formula	space group	case	method	remark	result
hexagonal HfZrSnC	P63mc, no. 186	-	DFT-r2SCAN	-	intraband plasma frequency 5.02 eV; rms electron group velocity at E_F 6.61 ×10⁵ m/s; ρλ 14.4 ×10⁻¹⁶ Ω m²; minimum plasma frequency 3.81 eV; ω_p,max 5.52 eV; resistivity × MFP along the best axis 12.4 ×10⁻¹⁶ Ω m²
Mn7Fe	Im-3m	-	DFT-r2SCAN	-	bulk modulus K 92 GPa
rhombohedral Li2(BH4)(NH2)	R-3, no. 148	-	DFT-r2SCAN	-	dω_max/dP 8.1 cm-1/GPa; γ_i of the highest-frequency mode 0.03; bulk modulus of elasticity 14 GPa
orthorhombic CuInZrSe3	Cmcm, no. 63	-	r2SCAN shifted to the HSE06 gap	-	n(0) 3.58; clamped-ion dielectric permittivity ε(∞) 12.8; 589 nm refractive index 4.41; double refraction at long wavelengths 0.227; birefringence at 589 nm 1.068; direct absorption edge (α = 1 μm⁻¹) 1.00 eV
rhombohedral Zn3In2Se6	R3, no. 146	Se_i	r2SCAN+rVV10 with HSE06 band edges	-	donor level (+/0) above E_v 0.58 eV; donor level (+/0) below E_c 1.30 eV
tetragonal GeSc2Te4	I-4m2, no. 119	-	HSEsol	-	computed band-gap energy 0.77 eV
zircon-type scandium orthoarsenate	-	small electron polaron	DFT-r2SCAN	-	trapping energy E_trap 0.73 eV; energy level below the conduction band minimum 2.80 eV; strain energy of the distorted lattice 2.07 eV; hopping activation energy E_a 0.73 eV
Co2Cu4AgAl	Pmm2	-	BEEF-vdW	doubtful: it includes the strain energy of another functional's geometry	energy relative to the composition-weighted average of Co2Cu5Al and Co2Ag5Al in their Pmm2 forms 37.43 meV atom⁻¹
orthorhombic LaNi3B	Imma, no. 74	-	DFT-r2SCAN	-	B quadrupolar coupling magnitude 0.644 MHz; highest pure quadrupole resonance frequency of boron 0.330 MHz
monoclinic Zn3Al	C2/m, no. 12	under biaxial strain of -1% in the (010) plane	SevenNet-0 (machine-learned potential)	-	mean atomic volume 15.5 A^3/atom
VS2	P-3m1	-	mTASK	-	DOS within ~0.2 eV of E_F 0.683 states/eV per atom; average v_F 3.337 10⁵ m/s
trigonal Mo3Se4S2	P3m1, no. 156	-	r2SCAN and r2SCAN+rVV10	-	frequency of the highest polar LO mode 458 cm^-1